DFT results

Q: What does r2SCAN meta-GGA give for the Zn 2p core level of spinel zinc gallium oxide (reference: zinc, in space group 194)?
A: The core-level binding energy referenced to the VBM is 1019.34 eV, the binding energy shift ΔEB is -2.46 eV, the core-level shift in the initial-state approximation is -4.65 eV and the final-state contribution to the CLS is 2.19 eV.

Task: estimate the r2SCAN meta-GGA result for Sr14CaLa in P4/mmm, tetragonal.
Answer: ρ 2.66 g/cm3

Task: estimate the r2SCAN+U result for Cs2InCrF6 in Fm-3m, cubic.
Answer: zz component of the Cs electric-field-gradient tensor in its principal axis system 0.00 ×10²¹ V/m², zz component of the In electric-field-gradient tensor in its principal axis system -0.009 ×10²¹ V/m², EFG asymmetry parameter η at the In site 0.00, magnitude of e²qQ/h at the In site 0.164 MHz, highest zero-field quadrupole resonance frequency of the In nuclei 0.027 MHz and zz component of the Cr electric-field-gradient tensor in its principal axis system 0.00 ×10²¹ V/m²

Q: What does r2SCAN+U give for CdVO3 in Pnma?
A: The Cd 4d electron count per atom (filled states) is 9.9, the centroid of the occupied Cd 4d PDOS (E_VBM = 0) is -7.73 eV, the V 3d electron count per atom (filled states) is 3.0, the centroid of the occupied V 3d PDOS (E_VBM = 0) is -3.69 eV, the O 2p electron count per atom (filled states) is 5.0 and the centroid of the occupied O 2p PDOS (E_VBM = 0) is -4.04 eV.

Q: What does DFT-LDA give for CdHfN2 in R-3m, rhombohedral (+0.8% equibiaxial strain in (0001))?
A: The strain energy is 2.002 meV per atom and the mean biaxial stress (tension positive) is 3.619 GPa.

Task: estimate the HSE06 + SOC result for holes in the valence band of NASICON-type AgSn2(PO4)3 (remark: The holes are so heavy that they may hop rather than move in bands, which the calculation assumes).
Answer: thermoelectric power (TEP) at 300 K with doping of 1e+18 per cubic centimetre 694 uV/K, thermoelectric power (TEP) at 300 K with doping of 1e+19 per cubic centimetre 496 uV/K, thermoelectric power (TEP) at 300 K with doping of 1e+20 per cubic centimetre 300 uV/K and thermoelectric power (TEP) at 300 K with doping of 1e+21 per cubic centimetre 118 uV/K

Q: What does HSE06 + SOC give for holes in the valence band of Ga2TiO5 in C2/c, monoclinic?
A: The thermoelectric power (TEP) at 600 K with doping of 1e+18 per cubic centimetre is 788 uV/K, the thermoelectric power (TEP) at 600 K with doping of 1e+19 per cubic centimetre is 590 uV/K, the thermoelectric power (TEP) at 600 K with doping of 1e+20 per cubic centimetre is 392 uV/K and the thermoelectric power (TEP) at 600 K with doping of 1e+21 per cubic centimetre is 203 uV/K.

Q: What does HSE06 hybrid DFT give for gamma-tritin tetranitride?
A: The calculated band-gap energy is 1.64 eV.
In experiments on it, the band gap is 1.6 eV (γ, spinel, direct, approximate).

Task: estimate the r2SCAN meta-GGA result for RbBe2(BO3)F2 in R32 (at 300 K).
Answer: median vg (heat carriers, highest-κ direction) 3.0 km s⁻¹ and median lifetime of phonons carrying heat along the best-conducting direction 1.1 ps

Q: What does HSE06 hybrid DFT give for Li3GdAs2 in P-3m1?
A: The calculated band-gap energy is 0.60 eV.

Q: What does Meep, on PBEsol give for SnTaS2 in P63/mmc, hexagonal (gap: HSE06, wavelength: 248, period: 100, width: 30, height: 150)?
A: The wire-grid polarisation extinction ratio for 248 nm light is 39.1 dB and the transmittance of the wire-grid polariser at a wavelength of 248 nm is 42 %.

Task: estimate the r2SCAN meta-GGA result for Y2GeSi in Amm2, orthorhombic.
Answer: Y 4d electron count per atom (filled states) 2.2, centre of gravity of the occupied Y 4d states with respect to the Fermi energy -2.14 eV, Ge 4s electron count per atom (filled states) 1.3, centre of gravity of the occupied Ge 4s states with respect to the Fermi energy -9.00 eV, Ge 4p electron count per atom (filled states) 3.0 and centre of gravity of the occupied Ge 4p states with respect to the Fermi energy -2.99 eV

Q: What does r2SCAN meta-GGA give for HfNb2Ga in Cmcm, orthorhombic (remark: metallic, and in good metals electrons carry most of the heat)?
A: The B/G is 2.57, the longitudinal acoustic velocity is 4.83 km s⁻¹, the transverse elastic wave velocity vt is 2.45 km s⁻¹, the average sound velocity is 2.74 km s⁻¹, the TD is 309 K and the minimum phonon thermal conductivity is 0.78 W/m-K.

Task: estimate the r2SCAN+rVV10 result for C5H8O3S in P-1, triclinic.
Answer: mh* (2° from b) 5.2 mₑ and valence-band hole effective mass at an angle of 25° to the reciprocal axis a* 13 mₑ

Task: estimate the Hartree-Fock+SOC result for LiRhF4 in Cmmm, orthorhombic.
Answer: frequency of the lowest Γ-point optical mode (negative values denote imaginary frequencies) 84.60 cm⁻¹

Q: What does PET-OMAD-S (machine-learned potential) give for TiCuAl4 in P3m1, trigonal?
A: The frequency of the lowest Γ-point optical mode (negative values denote imaginary frequencies) is 70.61 cm⁻¹.

Q: What does r2SCAN+rVV10 give for CuAl2PN4 in Pmn21, orthorhombic?
A: The ρ is 4.25 g/cm3, the decomposition energy (negative if stable) is -49 meV per atom and the cohesive energy of the solid is 5.35 eV per atom.

Q: What does r2SCAN + SOC give for holes in the valence band of ZnBeTe2 in P-4m2, tetragonal?
A: The maximum PF/τ at 300 K with a Seebeck coefficient of at least 100 μV/K in magnitude is 5.1 ×10¹⁰ W/(m K² s).

Task: estimate the r2SCAN with HSE06 band edges result for O-site N in BaMo4O8(PO4)2 in I-42m, tetragonal (8i site at (0.13, 0.13, 0.59)).
Answer: no. of unpaired electrons for defect charge +1 0.00, no. of unpaired electrons for defect charge 0 1 and no. of unpaired electrons for defect charge -1 0.00

Task: estimate the r2SCAN meta-GGA result for La4Al3Sn in Pmm2, orthorhombic.
Answer: Drude plasma energy ħΩ_p 1.97 eV, vF,rms 2.78 ×10⁵ m/s, product of electrical resistivity ρ and carrier mean free path λ 37.9 ×10⁻¹⁶ Ω m², minimum plasma frequency 0.73 eV, maximum plasma frequency 3.00 eV and product of bulk resistivity and mean free path (ρ0λ) along the optimal axis 16.8 ×10⁻¹⁶ Ω m²

Task: estimate the r2SCAN meta-GGA result for Ga2SiO3 in P21, monoclinic.
Answer: ρ 4.15 g/cm3, decomposition energy (negative if stable) 63 meV per atom, cohesive energy of the solid 5.18 eV per atom and Fermi-level density of states 0.07 per eV per atom

Task: estimate the r2SCAN meta-GGA result for LuCrOS2 in C2/m, monoclinic.
Answer: onset of opposite-spin states below the top of the valence band 0.04 eV and opposite-spin conduction band edge above the CBM 0.06 eV

Task: estimate the HSE06 hybrid DFT result for Ta2Ge in I4/mmm, tetragonal.
Answer: calculated band-gap energy 0.00 eV
As measured, Ta2Ge (phase not stated) has a band gap of 0 eV (a metal, no gap).

Task: estimate the r2SCAN meta-GGA result for iridium-193 Mössbauer spectra of MgZr4Ir5 in P4/mmm, tetragonal.
Answer: mean isomer shift δ with respect to metallic iridium 1.22 mm/s